r²SCAN run on NaPVO4 (space group I-4, no. 82) (remark: another spin order may be lower) finished: magnetic moment = 3.00 μB/formula unit
MGGAC run on VCo2PdN (space group P4/mmm) (remark: another spin order may be lower) finished: magnetic moment = 4.43 μB per formula unit
LDA (VWN) run on Fe2AgAl3 (space group P4/mmm, no. 123) (remark: other calculations of this phase find no net moment) finished: magnetic moment = 0.64 μB per formula unit
r²SCAN run on Ba3VO6 (space group Cmc21) finished: net moment per formula unit = 1.0 μB